Simulation summary

Sc9HfIn2 [P4/mmm, no. 123] was studied in r2SCAN, where its d ln M/d ln V equals 0.88 and its K equals 64.9 GPa.
Within r2SCAN+U, MnCr2RuO8 [Cmmm] is found to have an E_f of -1.8 eV atom⁻¹.
Within r2SCAN with spin–orbit coupling, AgScSeS [R3m, no. 160] is found to have a ni(900 K) of 7.1e+16 cm^-3.
Within PBEsol, V2Pt3Zn [P4/mmm, no. 123] is found to have a volume per atom of 14 Å^3/atom.
SrHOF [P63mc, no. 186] ([1-100], [11-20] shear strain component = +1.5%) was studied in MVS, where its effective mass of electrons equals 0.52 mₑ.
Within a learned potential, harmonic, on a structure that the potential relaxed and DFT didn't, BaNbS3 [Pm-3m] is found to have a frequency of the softest zone-centre optic mode with a machine-learning interatomic potential (negative when imaginary) of 68 cm-1, an ω_max(Γ) (MLIP, no LO-TO splitting) of 382 cm-1, a MLIP-predicted frequency of the softest cell-doubling mode (negative for an unstable mode) of -74 cm-1, a most negative phonon frequency (MLIP, 0 if no imaginary modes) of -74 cm-1 and a maximum phonon frequency (machine-learning potential) of 481 cm-1.
Pm_Ca in SrCaZnP2 [Cmc21, no. 36] was studied in HSE06 (remark: 4f levels left out), where its E(1+/0) - E_VBM equals 0.97 eV and its E_CBM - E(1+/0) equals 0.03 eV.
Within r2SCAN+rVV10, Nb2Te3 [C2/m, no. 12] is found to have a K0 of 56 GPa.
Bi2SnO6 [Pna21, no. 33] was studied in r2SCAN, where its magnetic moment equals 0.0 μB/atom.
Within r2SCAN, Sc6Mg2N [Fm-3m] is found to have a color coordinate L* of 77, a CIELAB red-green coordinate a* of 6, a b* of 13 and a chroma (C*ab) of 14.
Tl2PO3 [Pbca, no. 61] was studied in r2SCAN, where its hole eff. mass (a direction) equals 0.90 mₑ, its effective hole mass along the crystallographic c axis equals 3.8 mₑ and its hole mass along the b-axis equals 5.7 mₑ.
Zr4CN3 [R-3m, no. 166] was studied in r2SCAN, where its mean Zr Bader volume equals 11.5 Å^3, its mean C Bader volume equals 14.0 Å^3 and its mean N Bader volume equals 12.9 Å^3.
Within HISS, ordered InP0.4As0.4Sb0.2(010) surface [Cm, no. 8] (8.6 Å thick layer) is found to have a surface electron affinity of 3.7 eV.
Within r2SCAN+rVV10, TiNb5Al2C4 [P3m1] is found to have an E_f of -0.7 eV atom⁻¹.
Rb2PdBr3F [Amm2, no. 38] was studied in r2SCAN+rVV10, where its energy above the convex hull equals 11 meV atom⁻¹, its crystal binding energy relative to isolated atoms equals 3.23 eV atom⁻¹ and its volumetric mass density equals 4.26 g/cm³.
Within r2SCAN, AlZr3N2 [P63/mmc, no. 194] is found to have a ρλ along the worst axis of 31.1 ×10⁻¹⁶ Ω m².
Within G0W0 from r2SCAN, NaSi2N3 [Cmc21] is found to have a theoretical G0W0 direct quasiparticle gap of 6.69 eV.
B3 AlSb was studied in r2SCAN+rVV10, where its gravimetric heat capacity (T = 300 K) equals 0.306 J/(g K).
Within PET-OMAD-S (machine-learned potential), neutral V_Mo (site 2 of 2) in TiMoSiC3 [P3m1, no. 156] (48-atom supercell, referenced to the pure elements) is found to have a ΔEf of 3.2 eV.
Within r2SCAN, Sr7CdGa16Te16Se16(100) surface [P2, no. 3] is found to have an E_surf of 0.3 J/m2.
H_i in RbMoO3(IO3) [Pna21, no. 33] was studied in r2SCAN with HSE06 band edges, where its unpaired electron count at charge +1 equals 0.00, its unpaired electron count at charge 0 equals 1 and its unpaired electron count at charge -1 equals 0.00.
Within MACE-MPA-0 (machine-learned potential), ordered CdSn0.5Ge0.5P1.5As0.5 [Pc, no. 7] is found to have an E_f of -0.1 eV atom⁻¹.
The (V_Zn–H_i) defect complex in InGaZnO4 [P2/m, no. 10] (compositionally ordered alloy) was studied in PBE0 (remark: the host may rearrange around v_Zn–H_i(+1); the host may rearrange around v_Zn(0)), where its pairing energy (V_Zn^0 + H_i^1+ ⇌ (V_Zn–H_i)^1+, positive = bound) equals 1.70 eV.
Within HSEsol, CdSnO3(100) surface [Pnma, no. 62] (5.6 Å thick layer) is found to have a surface electron affinity of 4.7 eV.
an AlSb(110) [F-43m]/PbSe(110) [Fm-3m] junction was studied in r2SCAN+rVV10, where its ideal work of separation equals 1.10 J/m2 and its shortest distance across the interface equals 2.44 angstrom.
Within r2SCAN, Y2Fe2Si2B [C2/m, no. 12] (remark: metallic, and in good metals electrons carry most of the heat) is found to have a B/G of 1.34, a longitudinal sound velocity of 6.18 km s⁻¹, a shear-wave speed cs of 3.78 km s⁻¹, an average sound velocity of 4.18 km s⁻¹, a θD of 493 K and a lower limit of lattice thermal conductivity of 1.2 W/mK.
Within r2SCAN+rVV10, CsFe2S3 [Cmcm] is found to have a B/G of 1.58, a longitudinal sound velocity of 3.22 km s⁻¹, a shear-wave speed cs of 1.89 km s⁻¹, an average sound velocity of 2.09 km s⁻¹, a θD of 213 K and a lower limit of lattice thermal conductivity of 0.46 W/mK.
Within r2SCAN, PdNiF2(11-20) surface [R-3m, no. 166] (7.1 Å thick layer) is found to have an average DOS within approximately ±0.2 eV of the Fermi level of 0.591 states/eV per atom, a spin polarisation of the electronic states near the Fermi level of -43.15 % and a highest spin magnetic moment among all atomic sites of 1.648 μB.
Ba3SrHf2Se6S2 [C2] was studied in r2SCAN, where its volume per atom equals 33 Å^3/atom.
Within r2SCAN and HSE06, SrAg(SeO3)2 [C2/c, no. 15] is found to have an optical dielectric constant of 3.65, a vibrational part of the static dielectric constant of 3.83, a refractive index of 1.91, a double refraction of 0.457, a reflectance R (hν < Eg) of 0.098 and an optical polarizability of 18.4 Å³ per formula unit.
Within r2SCAN, Ti3IrN [Pm-3m] is found to have a free-carrier plasma frequency of 4.41 eV, a square root of the mean-square Fermi velocity of 4.11 ×10⁵ m/s and a λ × ρ0 of 11.4 ×10⁻¹⁶ Ω m².
Dy-211 (BaDy2CuO5) was studied in HSE06+D3 (remark: 4f levels left out), where its theoretical electronic band gap equals 3.8 eV.